Simulation summary

otavite (cadmium carbonate) by vdW-DF2 => computed minimum direct band gap 3.33 eV
intermetallic Sc4CoPd2Ag (R-3m) by r2SCAN => main component Vzz of the EFG tensor at Co 1.34 ×10²¹ V/m², η of the EFG at Co 0.00, abs(CQ) for Co 13.6 MHz, highest NQR transition frequency for Co 2.91 MHz, main component Vzz of the EFG tensor at Pd -0.38 ×10²¹ V/m², η of the EFG at Pd 0.00
Ba3Nb2O8(0001) grown on trigonal La2O3(0001) by r²SCAN+rVV10 with HSE06 band edges => ΔEv (film relative to the substrate) -0.943 eV, ΔEc (film relative to the substrate) -0.0268 eV
ZnGe2Br6 (C2/c) by r²SCAN+rVV10 => distance to the convex hull 26 meV atom⁻¹, cohesive energy 2.76 eV atom⁻¹, volumetric mass density 4.25 g cm⁻³
WHCl6 (P-1) by r²SCAN+U+rVV10 => VB1–VB2 splitting in the spin channel of the VBM 0.66 eV
intermetallic Ti6Fe5Ru (Immm) by r2SCAN => magnetic moment 0.00 Bohr magnetons per atom
TaCuSi2 (tantalum copper silicide) (P4/nmm) by r2SCAN => partial DOS of Ta 5d states at EF per eV and Ta atom 0.45, partial DOS of Cu 3d states at EF per eV and Cu atom 0.033, partial DOS of Si 3p states at EF per eV and Si atom 0.057
SrLa2Te4 (strontium lanthanum telluride) (Imma) by r²SCAN+rVV10 => average volume per atom 40.0 Å³ per atom
Ba2YF7 (barium yttrium fluoride) (C2/c) by r2SCAN => main component Vzz of the EFG tensor at Ba -8.43 ×10²¹ V/m², η of the EFG at Ba 0.84, abs(CQ) for Ba 48.1 MHz, highest NQR transition frequency for Ba 26.8 MHz, main component Vzz of the EFG tensor at Y -4.54 ×10²¹ V/m², η of the EFG at Y 0.58
ZnIn (P63/mmc) by r2SCAN => average Bader charge of Zn -0.16 e, average Bader charge of In 0.16 e
La2MnIr3Si4 (lanthanum manganese iridium silicide) (P-4m2) by r2SCAN => bulk modulus B0 147 GPa
Cu3Au-type VIr3, Zr-on-vanadium substitution, x_Zr = 25% by BEEF-vdW => density of states within about 0.4 eV of the Fermi energy 0.621 states/eV per atom
Li3CmSe3 (R-3) by r²SCAN shifted to the HSE06 gap => energy at which direct absorption first reaches 1 per micrometre 3.90 eV, computed blueshift of the absorption onset from the bandgap 0.44 eV, energy at which direct absorption first reaches 10 per micrometre 4.05 eV, α_dir(589 nm) 0.00 per μm, ideal solar cell efficiency for a 0.5 μm thick absorber with direct absorption only 0.1 %
Y2TeS2 (Immm) by DD-RSH-CAM with spin-orbit coupling => computed lowest direct band-to-band transition energy minus band gap in DD-RSH-CAM 0.37 eV
Hg3GeO2F6 (P-3m1) by r²SCAN+rVV10 => enthalpy of formation -1.76 eV atom⁻¹
C4H6ClN3O4 (P21/c) by r²SCAN+rVV10 => hole effective mass along the b axis 4.4 m_0, hole effective mass along a 6.1 m_0